DFT results

Task: estimate the r2SCAN result for AuBiO₃ (No. 57).
Answer: maximum phonon wavenumber 662 cm-1, arithmetic mean of the phonon frequencies 291 cm-1, Debye temperature from the first moment of the phonon density of states 558 K, largest phonon band gap 41 cm-1, ZPE 54.1 meV atom⁻¹ and cv at 298 K 0.225 J/g·K

Q: What does r2SCAN give for IrLa₃O₇ (No. 63) (remark: has imaginary modes; may be too low, without LO-TO splitting)?
A: The maximum phonon wavenumber is 656 cm-1.

Task: estimate the r2SCAN result for PdGeF₆ (No. 163).
Answer: maximum phonon wavenumber 669 cm-1, arithmetic mean of the phonon frequencies 311 cm-1, Debye temperature from the first moment of the phonon density of states 597 K, largest phonon band gap 61 cm-1, ZPE 57.9 meV atom⁻¹ and cv at 298 K 0.551 J/g·K

Task: estimate the r²SCAN+U result for RuNiCaO₆ (No. 5) (remark: may be too low, without LO-TO splitting).
Answer: maximum phonon wavenumber 710 cm-1

Task: estimate the r2SCAN result for FeLa₆Ge₂S₁₄ (No. 143).
Answer: maximum phonon wavenumber 433 cm-1, highest long-wavelength LO phonon frequency ωLO 433 cm-1, arithmetic mean of the phonon frequencies 191 cm-1, Debye temperature from the first moment of the phonon density of states 366 K, largest phonon band gap 47 cm-1 and ZPE 35.5 meV atom⁻¹

Task: estimate the r2SCAN result for CrSrTeO₆ (No. 163).
Answer: maximum phonon wavenumber 738 cm-1, highest long-wavelength LO phonon frequency ωLO 737 cm-1, arithmetic mean of the phonon frequencies 385 cm-1, Debye temperature from the first moment of the phonon density of states 738 K, largest phonon band gap 21 cm-1 and ZPE 71.5 meV atom⁻¹

Task: estimate the r2SCAN result for Ti₃O (No. 163).
Answer: maximum phonon wavenumber 495 cm-1, arithmetic mean of the phonon frequencies 294 cm-1, Debye temperature from the first moment of the phonon density of states 564 K, largest phonon band gap 68 cm-1, ZPE 54.7 meV atom⁻¹ and cv at 298 K 0.523 J/g·K

Q: What does r2SCAN give for PdTiGe (No. 189)?
A: The maximum phonon wavenumber is 284 cm-1, the arithmetic mean of the phonon frequencies is 174 cm-1, the Debye temperature from the first moment of the phonon density of states is 333 K, the largest phonon band gap is 0 cm-1, the ZPE is 32.3 meV atom⁻¹ and the cv at 298 K is 0.309 J/g·K.